formula & space group & method & result \\
\hline
RbEuIrH6 & F-43m & r2SCAN meta-GGA & site moments (Eu) 6.86 μB \\
TiNbZnIn & Pmmm & r2SCAN meta-GGA & shear modulus 62.3 GPa; Young's modulus 161 GPa; Poisson ratio 0.29; density 7.71 g/cm³; hydrostatic bulk modulus 129 GPa; universal anisotropy index 1.8 \\